compound	space group	case	functional	remark	result
Au5Ag	P4/mmm, No. 123	on the lattice of Au5Cu	r2SCAN meta-GGA	-	lowest optical phonon at the zone centre (negative if imaginary) 45.71 cm⁻¹
barium metaplumbate (BaPbO3)	Imma, No. 74	-	r²SCAN shifted to the HSE06 gap	-	refractive index at long wavelengths 2.60; electronic permittivity 6.73; refractive index at 589 nm 2.34; birefringence at long wavelengths 0.050; birefringence at 589 nm 0.063; onset of direct absorption at 1 per μm 1.05 eV
Zn2Si2PSb3	C2, No. 5	-	LAK	-	hole mass (harmonic mean over directions) 0.187 m_e
ErLa2O4Cl	P4/mmm	-	PBEsol+SOC	not the ground state	net moment 0.36 μB per atom
Na2Li2MgZnTe4	Cm	+3.6% uniaxial strain along [010]	r²SCAN+rVV10	-	calculated band gap 1.48 eV
wurtzite ZnO	P63mc	N on O's site	HSE06 hybrid DFT	the host may rearrange around N_O(+3)	net spin moment (charge +3) 2 μB
Mg2PdAl3	R-3m, No. 166	-	r2SCAN meta-GGA	-	unscreened plasma energy of free electrons 6.06 eV; least unscreened plasma energy over polarisations 4.98 eV; lowest plasmon 15.06 eV; plasmonic quality −ε1/ε2 at 633 nm 0.54; sunlight absorbed by an opaque piece 28 %; daylight through a 10 nm film 18 %
Li2MgGeTe4	I-4, No. 82	+2% biaxial strain in the (001) plane, other dimensions held	DFT (PBEsol)	-	lowest optical phonon at the zone centre (negative if imaginary) 38.92 cm⁻¹; mean electronic relative permittivity 6.992; long-wavelength refractive index (mean over directions) 2.644
Y2NiPtO6	P2_1/c, No. 14	-	r²SCAN+U	-	energy above hull 23 meV/atom; density 7.66 g/cm³; formation energy with spin-orbit coupling -2.510 eV/atom
Bi2(SO4)(TeO3)2	C2/c, No. 15	-	r2SCAN meta-GGA	-	strongest infrared line 600 cm-1; strongest infrared line's intensity 1830 km/mol; total infrared intensity 13460 km/mol; highest polar longitudinal frequency 1152 cm-1
CaBe2N2	I4/mcm, No. 140	-	r2SCAN meta-GGA	-	hole mass (in the ab plane) 1.8 m_e; hole mass (along c) 8.0 m_e
NbNiRh2	P4/mmm, No. 123	-	r2SCAN meta-GGA	-	net moment 0.17 μB per atom